DFT results

HSE06 gives trigonal BeHg<sub>2</sub>SSe<sub>2</sub> (P3m1, No. 156) a density of states within about 0.2 eV of the Fermi energy of 0.299 states/eV per atom. PET-OMat-S (machine-learned potential) gives orthorhombic CdZn<sub>3</sub>Se<sub>3</sub>Te (Pmm2, No. 25) (uniaxial strain ε = -1.2% along [010]) (remark: without LO-TO splitting) an ω<sub>max</sub>(Γ) of 213 1/cm. r2SCAN predicts that orthorhombic ThTcAl (Pnma, No. 62) has a minimum Tc–Al interatomic distance of 2.63 Å and a minimum Th–Tc interatomic distance of 2.71 Å. r2SCAN+rVV10 predicts that C12H8Cl2N2O4S (P-1) has a conduction-band effective mass of 18.00 m₀. HSE06+SOC gives holes in the valence band of orthorhombic Na<sub>3</sub>AgO<sub>2</sub> (Ibam, No. 72) a S (900 K, doping 1e+18 cm⁻³) of 682 μV K⁻¹, a S (900 K, doping 1e+19 cm⁻³) of 484 μV K⁻¹, a S (900 K, doping 1e+20 cm⁻³) of 291 μV K⁻¹ and a S (900 K, doping 1e+21 cm⁻³) of 125 μV K⁻¹. r2SCAN+rVV10 predicts that a Fm-3m LiCl(100)/Pna2<sub>1</sub> ZnCl<sub>2</sub>(100) stack has a W<sub>sep</sub> of 0.389 J/m², a shortest nearest-neighbor distance across the interface of 2.32 Å and an interface dipole of -1.37 eV. r2SCAN+rVV10 predicts that rhombohedral TaSe (R-3m, No. 166) has a D<sub>calc</sub> of 10.27 g cm⁻³, a decomposition energy (negative if stable) of 62 meV/atom, an energy of cohesion of 6.21 eV/atom and an electronic DOS g(E<sub>F</sub>) of 0.34 per eV per atom. r2SCAN+rVV10 predicts that InGaAl2Cl8 (P-3m1) has an absolute value of the nuclear quadrupole coupling constant of gallium of 4.32 MHz, a highest pure quadrupole resonance frequency of gallium of 2.16 MHz, an EFG V<sub>zz</sub> (Al) of -0.93 ×10²¹ V/m², an Al quadrupolar asymmetry parameter η<sub>Q</sub> of 0.00, an absolute value of the nuclear quadrupole coupling constant of aluminum of 3.30 MHz and a highest pure quadrupole resonance frequency of aluminum of 0.989 MHz. r2SCAN gives NiAu14Sn (Amm2) a first-neighbor distance r(Au–Au) of 2.83 Å, a minimum Ni–Au interatomic distance of 2.85 Å and a minimum Au–Sn interatomic distance of 2.87 Å. r2SCAN+rVV10 shifted to the HSE06 gap predicts that monoclinic RbGeH (P2<sub>1</sub>/m, No. 11) has an a-axis refractive index at 589 nm of 2.27, a RI (λ = 589 nm, ⊥ ab plane) of 2.74 and a refractive index at 589 nm for light polarized along b of 4.77. r2SCAN+U gives monoclinic InMoO<sub>4</sub> (P2<sub>1</sub>/c, No. 14) (remark: without LO-TO splitting) an ω<sub>max</sub>(Γ) of 794 1/cm. r2SCAN gives orthorhombic Nb<sub>3</sub>Mn<sub>4</sub>B<sub>7</sub> (Cmcm, No. 63) a first-neighbor distance r(B–B) of 1.74 Å, a minimum Mn–B interatomic distance of 2.11 Å and a minimum Nb–B interatomic distance of 2.41 Å. r2SCAN+rVV10 predicts that orthorhombic scandium(III) telluride (Fddd, No. 70) has a magnetization M of 0.0 μ_B/atom. DD-RSH-CAM with spin-orbit coupling predicts that orthorhombic LaMoN<sub>3</sub> (Ama2, No. 40) has a calculated bandgap of 2.6 eV. r2SCAN predicts that cubic Sr<sub>2</sub>TiPtO<sub>6</sub> (Fm-3m, No. 225) has a calculated smallest direct gap of 1.376 eV. LDA gives FeIr3 (P4/mmm) (+2.25% biaxial strain in the (001) plane) a calculated bandgap of 0.0 eV. r2SCAN shifted to the HSE06 gap gives trigonal CsSnSbF<sub>6</sub> (P3, No. 143) a threshold energy for direct absorption of 1 per micrometer of 5.88 eV, a calculated energy difference ΔE (absorption onset minus band gap) of 0.56 eV, a threshold energy for direct absorption of 10 per micrometer of 5.93 eV, a direct absorption coefficient at 589 nm of 0.00 per μm and an ideal PCE at 0.5 μm absorber thickness (direct transitions only) of 0.0 %. OFR2 predicts that a slab model of the (0001) surface of cobalt(III) selenide (thickness ~10 Å, Fe replacing the outermost Co atoms) (remark: doubtful: a label or description may not fit the structure that was computed) has a largest on-site spin moment of 1.237 Bohr magnetons. HSE06 gives an As substitutional on S in tetragonal Be<sub>2</sub>SSe (I-42d, No. 122) (site fraction 1/8) a calculated energy gap between occupied and unoccupied states of 0.000 eV. r2SCAN+rVV10 predicts that rhombohedral La<sub>2</sub>BiSe (R-3m, No. 166) has an absolute value of the nuclear quadrupole coupling constant of bismuth of 34.6 MHz, a highest pure quadrupole resonance frequency of bismuth of 5.76 MHz, an EFG V<sub>zz</sub> (Se) of -2.42 ×10²¹ V/m² and a Se quadrupolar asymmetry parameter η<sub>Q</sub> of 0.00. r2SCAN with HSE06 band edges gives a S self-interstitial in orthorhombic Mg<sub>2</sub>CdS<sub>3</sub> (Fdd2, No. 43) (in the growth limit that most favours this defect) an energy of formation for net charge +4 with the electron chemical potential at the VBM of 0.50 eV, an energy of formation for net charge +3 with the electron chemical potential at the VBM of 0.41 eV, an energy of formation for net charge +2 with the electron chemical potential at the VBM of 0.29 eV, an energy of formation for net charge +1 with the electron chemical potential at the VBM of 0.76 eV, an energy of formation for net charge 0 with the electron chemical potential at the VBM of 1.41 eV and an energy of formation for net charge -2 with the electron chemical potential at the VBM of 8.04 eV. r2SCAN gives orthorhombic CaMgPt (Pnma, No. 62) a cell volume per atom of 22 A^3/atom. HSE06+SOC predicts that negative charge carriers (e⁻) in orthorhombic Sr<sub>2</sub>La<sub>2</sub>O<sub>5</sub> (Cmce, No. 64) has a S (300 K, doping 1e+18 cm⁻³) of -539 μV K⁻¹, a S (300 K, doping 1e+19 cm⁻³) of -342 μV K⁻¹, a S (300 K, doping 1e+20 cm⁻³) of -158 μV K⁻¹ and a S (300 K, doping 1e+21 cm⁻³) of -38 μV K⁻¹. r2SCAN predicts that the (001) surface plane of CuAu-ordered copper indium sulfide (top layer a half-occupied layer of Cu, then S) has a half the trace of the surface stress tensor (tensile positive) of -0.1 N/m.